monoclinic BiSbTe₃ (space group P2/m), Biᵢ, in the growth that favours it most | r²SCAN+rVV10 with HSE06 band edges (remark: further charges may be stable) | formation energy for EF in the middle of the band gap: 1.68 eV
trigonal Zn₂MgN₂ (space group P3̄m1), Zn_Mg, in equilibrium with the phases into which the crystal would decompose | r²SCAN with HSE06 band edges | formation energy for EF in the middle of the band gap: 0.74 eV
orthorhombic Zn₂BaO₃ (space group Immm), Li_Zn, in the growth that favours it most | r²SCAN with HSE06 band edges (remark: further charges may be stable) | formation energy for EF in the middle of the band gap: -0.26 eV
monoclinic ZnGeAsP (space group Cc), Eu_Zn, in the growth that favours it most | r²SCAN with HSE06 band edges (remark: further charges may be stable) | formation energy for EF in the middle of the band gap: 2.48 eV
Zn2SeS (space group P3m1), Se on Zn's site, site 1b at 1/3 2/3 0.48, in the growth that favours it most | r²SCAN with HSE06 band edges (remark: further charges may be stable) | formation energy for EF in the middle of the band gap: 2.12 eV
hexagonal HfBaSi₃O₉ (space group P6̄c2), Er_Ba, in the growth that favours it most | r²SCAN with HSE06 band edges | formation energy for EF in the middle of the band gap: 1.26 eV
triclinic InZn₃CuS₅ (space group P1), Zn_In, site 1a at 0.5 0.06 0.8, in the growth that favours it most | r²SCAN with HSE06 band edges | formation energy for EF in the middle of the band gap: -0.01 eV
triclinic MgGe₂O₅ (space group P1̄), Mg_Ge, site 1b at 0 0 0.5, in the growth that favours it most | r²SCAN with HSE06 band edges | formation energy for EF in the middle of the band gap: 1.91 eV